First-principles data

1. RbK3Mo2O8 [P-3m1]: r²SCAN shifted to the HSE06 gap n(0) 1.72, electronic part of the relative permittivity (ε$_{el}$) 2.95, index of refraction at 589 nm 1.75, long-wavelength refractive-index anisotropy 0.032, birefringence at 589 nm 0.034, Abbe number 34
2. CsCl-type TbZn(110) surface, TbZn-terminated, with TbZn beneath: r2SCAN half the trace of the surface stress tensor (tensile positive) 1.1 N/m
3. SrSnSi3O9 [P-6c2]: r²SCAN shifted to the HSE06 gap direct absorption onset at α = 1 μm⁻¹ 6.88 eV, computed absorption onset energy minus bandgap 1.15 eV, direct absorption onset at α = 10 μm⁻¹ 7.33 eV, α$_{dir}$(589 nm) 0.00 per μm, ideal solar cell efficiency for a 0.5 μm thick absorber with direct absorption only 0.0 %
4. intermetallic CoNiCuAl$_{2}$ [P3m1]: HSE06 (remark: doubtful: it includes the strain energy of another functional's geometry) heat of formation -0.14 eV/atom
5. CaAgSbTe$_{3}$ [P2$_{1}$/m], substitutional lanthanum on the calcium site (LaCa), in the growth that favours it most: r²SCAN+rVV10 with HSE06 band edges (remark: further charges may be stable) defect formation energy at mid-gap 0.16 eV
6. calcium platinum phosphide (Ca$_{3}$PtP$_{2}$) [Pnma]: r²SCAN shifted to the HSE06 gap a-axis refractive index at 589 nm 3.79, refractive index for 589 nm light polarised parallel to the b-axis 2.80, refractive index at 589 nm for light polarized along c 3.65
7. Ca$_{4}$As$_{2}$BrI [R$\bar{3}$m], +4.5% shear strain between [11-20] and [1-100]: PBEsol (remark: without LO-TO splitting) highest optical phonon frequency at Γ 237 cm^-1
8. barium tin sulfide (BaSn$_{2}$S$_{5}$) [Pccn]: r²SCAN and r²SCAN+rVV10 largest ω$_{LO}$ among the polar modes 358 cm^-1